First-principles data

magnesium beryllium phosphide Mg2BeP2 in P63/mmc, hexagonal; G0W0@r2SCAN; theoretical band gap by G0W0 to which the spectrum is moved 2.04 eV; theoretical band gap by G0W0 2.04 eV